First-principles data

crystal	space group	case	method	remark	result	observed
orthorhombic BaS₃	Aea2, no. 41	(100)-oriented surface, film 6.8 angstroms in thickness	DFT (LDA)	-	surface electron affinity 3.62 eV	-
tetragonal LaOBr(001)/monoclinic TiS₃(001) stack, fit 2	-	-	r2SCAN+rVV10 with HSE06 band edges	-	valence offset (film less substrate) -1.78 eV; conduction offset (film less substrate) 2.15 eV	-
monoclinic Cd₃(PO₄)₂	P2₁/c, no. 14	-	DFT (r2SCAN)	-	energy above hull 0.0 meV/atom; cohesive energy 4.56 eV/atom; density 5.05 g/cm³	density 5.17 g/cm³
hexagonal La₂GaSi₂Ge	P-6m2, no. 187	-	vdW-DF2	doubtful: it includes the strain energy of another functional's geometry	formation energy -0.40 eV/atom	-
trigonal FeRhSbO₆	P-31c, no. 163	-	r2SCAN+U	-	computed band gap with spin-orbit coupling 0.00 eV	-
hexagonal YPdPt₄	P-6m2, no. 187	-	DFT (r2SCAN)	-	states at the Fermi level per eV per atom of its element (Y 4d) 0.22; states at the Fermi level per eV per atom of its element (Pd 4d) 0.46; states at the Fermi level per eV per atom of its element (Pt 5d) 0.69	-
monoclinic Mg₂CdZn₃S₆	Cm, no. 8	neutral S vacancy (VS) (next to 1 Cd, 1 Mg and 2 Zn), 48 atoms per supercell	hybrid DFT (HSE06)	-	computed widest gap near the Fermi level 3.058 eV; computed gap between filled and empty levels 3.058 eV	-
rhombohedral LiRhO₂(0001)/rhombohedral Al₂O₃(01-12) stack	-	-	r2SCAN+rVV10 with HSE06 band edges	-	valence offset (film less substrate) 1.98 eV; conduction offset (film less substrate) -2.83 eV	-
BeZnGe2As4	I-42m	(100) surface, 5.5 Å film	DFT (r2SCAN)	-	surface energy 0.96 J/m2	-
tetragonal Sr₂Rh₃AgBi₄	P-4m2, no. 115	-	r2SCAN+rVV10	-	resistivity times mean free path along worst axis 29.1 ×10⁻¹⁶ Ω m²	-
cubic Sr₄Bi₆O₁₉	I23, no. 197	-	DFT (r2SCAN)	signs depend on the cell's orientation	Pockels coefficient (r41) 0.61 pm/V	-
tetragonal K₄CrS₄	P4₂/nmc, no. 137	-	r2SCAN+rVV10	-	site moments (Cr) 1.82 μB	-
Ba3WN3	P63/m	-	r2SCAN+rVV10	metallic, and in good metals electrons carry most of the heat	bulk over shear modulus 1.92; longitudinal sound speed 3.63 km/s; transverse sound speed 2.01 km/s; mean sound speed 2.24 km/s; Debye temperature 231 K; minimum lattice thermal conductivity 0.51 W/(m K)	-
orthorhombic BaSrZnAs₂	Cmc2₁, no. 36	-	DFT (PBEsol)	-	lowest optical phonon at the zone centre (negative if imaginary) 59.45 cm⁻¹	-
cubic MgLu₃O	Pm-3m, no. 221	-	HISS	-	lowest optical phonon at the zone centre (negative if imaginary) 103.9 cm⁻¹	-
monoclinic Fe₈Co₂Ga	C2/m, no. 12	(112)-oriented surface	DFT (r2SCAN)	-	work function 4.81 eV	-
orthorhombic BaRh₂Ge₄S₆	Pbca, no. 61	(010)-oriented surface	DFT (r2SCAN)	-	surface ionization energy 2.36 eV	-
trigonal ordered MoTe₁.₅Se₀.₅	P3m1, no. 156	hole-type charge carriers	r2SCAN + SOC	The undoped crystal's own electrons and holes change the coefficient by 10 μV/K or more up to 10¹⁸ per cm³ at 600 K and up to 10¹⁹ at 900 K, and the second set's often at heavier doping and lower temperature too. Those values, of which some even have their sign reversed, hang on the gap, and on giving electrons and holes the same relaxation time. r2SCAN usually makes a gap too narrow. HSE06 gives these bands a gap of 0.95 eV	Seebeck coefficient at 900 K (doping 1e+18 per cm³) -76 μV/K; Seebeck coefficient at 900 K (doping 1e+19 per cm³) 248 μV/K; Seebeck coefficient at 900 K (doping 1e+20 per cm³) 299 μV/K; Seebeck coefficient at 900 K (doping 1e+21 per cm³) 127 μV/K	-
trigonal Ra₂PoBr₂	P-3m1, no. 164	-	r2SCAN+rVV10	-	hole mass (in the ab plane) 1.8 m_e; hole mass (along c) 26 m_e	-
tetragonal Ca₃ScPd₄	P4/mmm, no. 123	-	DFT (r2SCAN)	-	density 5.96 g/cm³; energy above competing phases 10 meV/atom; cohesive energy 4.06 eV/atom; states at Fermi level 0.45 per eV per atom	-
hexagonal Hf₂Fe₃Ru	P6₃/mmc, no. 194	-	DFT (r2SCAN)	-	states at the Fermi level 0.52 per eV per atom	-
monoclinic Li₃In₂(PO₄)₃	P2₁/c, no. 14	-	DFT (r2SCAN)	-	computed band gap 4.68 eV	-
rhombohedral Fe(H₂PO₄)₃	R-3c, no. 167	-	r2SCAN+U shifted to the HSE06 gap	-	refractive index at long wavelengths 1.52; electronic permittivity 2.32; refractive index at 589 nm 1.54; birefringence at long wavelengths 0.002; birefringence at 589 nm 0.004; Abbe number 36	-
orthorhombic TiPtSi	Pnma, no. 62	(112)-oriented surface	r2SCAN+rVV10	-	surface energy 2.29 J/m2	-
Ce2InS5	Pbam	-	DFT (r2SCAN)	-	formation energy -1.75 eV/atom	-
tetragonal Fe₄Pd₅Pt	P4/mmm, no. 123	-	DFT (r2SCAN)	-	permittivity at 633 nm (ε1) -11; permittivity at 633 nm (ε2) 23	-
BaTa2O6	Pbam	-	DFT (r2SCAN)	-	nearest neighbours (Ta–O) 1.90 Å; nearest neighbours (Ba–O) 2.72 Å	-
trigonal CsLaMgBr₆	P-31c, no. 163	-	r2SCAN+rVV10	-	hole mass (in the ab plane) 5.0 m_e; hole mass (along c) 26 m_e	-
Bi3SbO2Te4	Cm	on the lattice of Bi3SbO2Se4	DFT (r2SCAN)	doubtful	mean electronic relative permittivity 20.75; long-wavelength refractive index (mean over directions) 4.556	-
PtCu3	Pm-3m	-2% biaxial strain in the (110) plane	DFT (PBEsol)	-	density of states within about 0.2 eV of the Fermi level 0.465 states/eV per atom; energy relative to the unstrained cell 9.437 meV/atom; mean in-plane stress, positive in tension -6.357 GPa	-
tetragonal Na₃MoO₄Cl	P4/nmm, no. 129	calculated at 300 K	DFT (r2SCAN)	-	lattice thermal conductivity (a) 1.3 W/(m K); lattice thermal conductivity (b) 1.3 W/(m K); lattice thermal conductivity (c) 1.1 W/(m K)	-
orthorhombic Ca₈Mg₂In	Imm2, no. 44	-	DFT (r2SCAN)	-	interband ε2 (0.5 eV) 81; interband ε2 (0.75 eV) 43; interband ε2 (1 eV) 31; interband ε2 (1.25 eV) 21; interband ε2 (1.5 eV) 14; interband ε2 (2 eV) 8.0	-